| formula | symmetry | system | theory | result |
|---|---|---|---|---|
| BeZn2Cl6 | No. 15 | - | r2SCAN+rVV10 | atomic volume 23.9 Å^3/atom |
| (110)-oriented Al3Cu2Sr4 surface | No. 12 | 15.5 Å film | BEEF-vdW | WF 2.83 eV |